Simulation summary

Holes in PdSe2 in C2/c was studied in r2SCAN with spin–orbit coupling (remark: The undoped crystal's own electrons and holes change the coefficient by 10 μV/K or more up to 10¹⁹ per cm³ at 300 K, up to 10²⁰ at 600 K and up to 10²¹ at 900 K, and the second set's often at heavier doping and lower temperature too. Those values, of which some even have their sign reversed, hang on the gap, and on giving electrons and holes the same relaxation time. r2SCAN usually makes a gap too narrow. HSE06 gives these bands a gap of 0.71 eV), where its thermopower S with 1e+18 carriers/cm³ at 900 K equals -68 uV/K, its thermopower S with 1e+19 carriers/cm³ at 900 K equals -62 uV/K, its thermopower S with 1e+20 carriers/cm³ at 900 K equals 14 uV/K and its thermopower S with 1e+21 carriers/cm³ at 900 K equals 169 uV/K.
Holes in Bi6MoO12 in R-3, No. 148 was studied in r2SCAN with spin–orbit coupling, where its thermopower S with 1e+18 carriers/cm³ at 900 K equals 718 uV/K, its thermopower S with 1e+19 carriers/cm³ at 900 K equals 519 uV/K, its thermopower S with 1e+20 carriers/cm³ at 900 K equals 324 uV/K and its thermopower S with 1e+21 carriers/cm³ at 900 K equals 141 uV/K.
Within r2SCAN with spin–orbit coupling, holes in AgF3Rb in I4/mcm, No. 140 (remark: The undoped crystal's own electrons and holes change the coefficient by 10 μV/K or more up to 10²¹ per cm³ at 300 K, up to 10²¹ at 600 K and up to 10²¹ at 900 K, and the second set's often at heavier doping and lower temperature too. Those values, of which some even have their sign reversed, hang on the overlap, and on giving electrons and holes the same relaxation time. r2SCAN can close a real gap. HSE06 gives these bands no gap) is found to have a thermopower S with 1e+18 carriers/cm³ at 900 K of -2 uV/K, a thermopower S with 1e+19 carriers/cm³ at 900 K of -2 uV/K, a thermopower S with 1e+20 carriers/cm³ at 900 K of -2 uV/K and a thermopower S with 1e+21 carriers/cm³ at 900 K of 5 uV/K.
Within HSE06 with spin–orbit coupling, holes in PSbZr2 in P6_3/mmc, No. 194 is found to have a thermopower S with 1e+18 carriers/cm³ at 900 K of -22 uV/K, a thermopower S with 1e+19 carriers/cm³ at 900 K of -22 uV/K, a thermopower S with 1e+20 carriers/cm³ at 900 K of -19 uV/K and a thermopower S with 1e+21 carriers/cm³ at 900 K of 15 uV/K.
Holes in Cu3SSe3Ta in R3m, No. 160 was studied in HSE06 with spin–orbit coupling, where its thermopower S with 1e+18 carriers/cm³ at 900 K equals 703 uV/K, its thermopower S with 1e+19 carriers/cm³ at 900 K equals 506 uV/K, its thermopower S with 1e+20 carriers/cm³ at 900 K equals 315 uV/K and its thermopower S with 1e+21 carriers/cm³ at 900 K equals 149 uV/K.
Holes in CdZnSe2 in Cm was studied in r2SCAN with spin–orbit coupling, where its thermopower S with 1e+18 carriers/cm³ at 900 K equals 672 uV/K, its thermopower S with 1e+19 carriers/cm³ at 900 K equals 475 uV/K, its thermopower S with 1e+20 carriers/cm³ at 900 K equals 284 uV/K and its thermopower S with 1e+21 carriers/cm³ at 900 K equals 126 uV/K.
Within r2SCAN with spin–orbit coupling, holes in CN2Zn in R-3m, No. 166 is found to have a thermopower S with 1e+18 carriers/cm³ at 900 K of 825 uV/K, a thermopower S with 1e+19 carriers/cm³ at 900 K of 627 uV/K, a thermopower S with 1e+20 carriers/cm³ at 900 K of 428 uV/K and a thermopower S with 1e+21 carriers/cm³ at 900 K of 230 uV/K.
Within HSE06 with spin–orbit coupling, holes in CaMg5Bi4 in P-3m1 is found to have a thermopower S with 1e+18 carriers/cm³ at 900 K of -75 uV/K and a thermopower S with 1e+19 carriers/cm³ at 900 K of -66 uV/K.
Free carriers (electrons) in Ca6GeO8 in Fm-3m, No. 225 was studied in r2SCAN with spin–orbit coupling, where its thermopower S with 1e+18 carriers/cm³ at 900 K equals -528 uV/K, its thermopower S with 1e+19 carriers/cm³ at 900 K equals -331 uV/K and its thermopower S with 1e+20 carriers/cm³ at 900 K equals -151 uV/K.
Within HSE06 with spin–orbit coupling, free carriers (electrons) in Ba2InNbO6 in Fm-3m, No. 225 is found to have a thermopower S with 1e+18 carriers/cm³ at 900 K of -851 uV/K, a thermopower S with 1e+19 carriers/cm³ at 900 K of -652 uV/K, a thermopower S with 1e+20 carriers/cm³ at 900 K of -454 uV/K and a thermopower S with 1e+21 carriers/cm³ at 900 K of -257 uV/K.
Holes in low-temperature AsLi3O4 was studied in r2SCAN with spin–orbit coupling, where its thermopower S with 1e+18 carriers/cm³ at 900 K equals 894 uV/K, its thermopower S with 1e+19 carriers/cm³ at 900 K equals 696 uV/K, its thermopower S with 1e+20 carriers/cm³ at 900 K equals 498 uV/K and its thermopower S with 1e+21 carriers/cm³ at 900 K equals 302 uV/K.
Holes in N2NaTa in R-3m, No. 166 was studied in r2SCAN with spin–orbit coupling, where its thermopower S with 1e+18 carriers/cm³ at 900 K equals 700 uV/K, its thermopower S with 1e+19 carriers/cm³ at 900 K equals 503 uV/K, its thermopower S with 1e+20 carriers/cm³ at 900 K equals 313 uV/K and its thermopower S with 1e+21 carriers/cm³ at 900 K equals 166 uV/K.
Within HSE06 with spin–orbit coupling, free carriers (electrons) in P2Se6Te in R3, No. 146 is found to have a thermopower S with 1e+18 carriers/cm³ at 900 K of -734 uV/K, a thermopower S with 1e+19 carriers/cm³ at 900 K of -538 uV/K, a thermopower S with 1e+20 carriers/cm³ at 900 K of -341 uV/K and a thermopower S with 1e+21 carriers/cm³ at 900 K of -152 uV/K.
Within HSE06 with spin–orbit coupling, free carriers (electrons) in GeRb2S3 in C2/m, No. 12 is found to have a thermopower S with 1e+18 carriers/cm³ at 900 K of -661 uV/K, a thermopower S with 1e+19 carriers/cm³ at 900 K of -463 uV/K, a thermopower S with 1e+20 carriers/cm³ at 900 K of -268 uV/K and a thermopower S with 1e+21 carriers/cm³ at 900 K of -90 uV/K.
Holes in La2O5Se2Ti2 in C2/m, No. 12 was studied in HSE06 with spin–orbit coupling, where its thermopower S with 1e+18 carriers/cm³ at 900 K equals 580 uV/K, its thermopower S with 1e+19 carriers/cm³ at 900 K equals 383 uV/K, its thermopower S with 1e+20 carriers/cm³ at 900 K equals 192 uV/K and its thermopower S with 1e+21 carriers/cm³ at 900 K equals 87 uV/K.
Within HSE06 with spin–orbit coupling, holes in Bi2O2S3Sr2 in C2/m, No. 12 is found to have a thermopower S with 1e+18 carriers/cm³ at 900 K of 626 uV/K, a thermopower S with 1e+19 carriers/cm³ at 900 K of 429 uV/K, a thermopower S with 1e+20 carriers/cm³ at 900 K of 244 uV/K and a thermopower S with 1e+21 carriers/cm³ at 900 K of 97 uV/K.
Within HSE06 with spin–orbit coupling, holes in Bi2Pd3S2 in C2/m, No. 12 is found to have a thermopower S with 1e+18 carriers/cm³ at 900 K of -12 uV/K, a thermopower S with 1e+19 carriers/cm³ at 900 K of -12 uV/K, a thermopower S with 1e+20 carriers/cm³ at 900 K of -12 uV/K and a thermopower S with 1e+21 carriers/cm³ at 900 K of -16 uV/K.
Holes in MgCdSn2P4 in I-4 was studied in HSE06 with spin–orbit coupling, where its thermopower S with 1e+18 carriers/cm³ at 900 K equals 701 uV/K, its thermopower S with 1e+19 carriers/cm³ at 900 K equals 503 uV/K, its thermopower S with 1e+20 carriers/cm³ at 900 K equals 309 uV/K and its thermopower S with 1e+21 carriers/cm³ at 900 K equals 134 uV/K.
Holes in Ba2BiInSe5 in Cmc2_1, No. 36 was studied in r2SCAN with spin–orbit coupling, where its thermopower S with 1e+18 carriers/cm³ at 900 K equals 676 uV/K, its thermopower S with 1e+19 carriers/cm³ at 900 K equals 482 uV/K, its thermopower S with 1e+20 carriers/cm³ at 900 K equals 285 uV/K and its thermopower S with 1e+21 carriers/cm³ at 900 K equals 101 uV/K.
Electrons in NdN in Fm-3m was studied in r2SCAN with spin–orbit coupling (remark: The undoped crystal's own electrons and holes change the coefficient by 10 μV/K or more up to 10¹⁸ per cm³ at 300 K, up to 10¹⁹ at 600 K and up to 10²⁰ at 900 K, and the second set's often at heavier doping and lower temperature too. Those values hang on the gap, and on giving electrons and holes the same relaxation time. r2SCAN usually makes a gap too narrow. In the DFT code and without spin-orbit coupling, HSE06 gives these bands a gap of 0.58 eV), where its thermopower S with 1e+18 carriers/cm³ at 900 K equals -36 uV/K, its thermopower S with 1e+19 carriers/cm³ at 900 K equals -50 uV/K and its thermopower S with 1e+20 carriers/cm³ at 900 K equals -118 uV/K.
Within HSE06 with spin–orbit coupling, free carriers (electrons) in BGa3N4 in Cm, No. 8 is found to have a thermopower S with 1e+18 carriers/cm³ at 900 K of -483 uV/K, a thermopower S with 1e+19 carriers/cm³ at 900 K of -288 uV/K and a thermopower S with 1e+20 carriers/cm³ at 900 K of -119 uV/K.
Within HSE06 with spin–orbit coupling, free carriers (electrons) in Ba2Li3N4Ta in C2/c, No. 15 is found to have a thermopower S with 1e+18 carriers/cm³ at 900 K of -752 uV/K, a thermopower S with 1e+19 carriers/cm³ at 900 K of -554 uV/K and a thermopower S with 1e+20 carriers/cm³ at 900 K of -356 uV/K.
Within HSE06 with spin–orbit coupling, holes in CdPSbSn in Cc, No. 9 is found to have a thermopower S with 1e+18 carriers/cm³ at 900 K of 272 uV/K, a thermopower S with 1e+19 carriers/cm³ at 900 K of 397 uV/K, a thermopower S with 1e+20 carriers/cm³ at 900 K of 227 uV/K and a thermopower S with 1e+21 carriers/cm³ at 900 K of 98 uV/K.
Within r2SCAN with spin–orbit coupling, free carriers (electrons) in Mg2P2Sr in P-3m1, No. 164 is found to have a thermopower S with 1e+18 carriers/cm³ at 900 K of -670 uV/K, a thermopower S with 1e+19 carriers/cm³ at 900 K of -472 uV/K, a thermopower S with 1e+20 carriers/cm³ at 900 K of -277 uV/K and a thermopower S with 1e+21 carriers/cm³ at 900 K of -103 uV/K.